Computed values

1. Cu1 Sn2 Te3 [Immm]: PET-OMat-S (machine-learned potential) lowest q = 0 optical phonon frequency ν_opt (minus sign if imaginary) -78.17 1/cm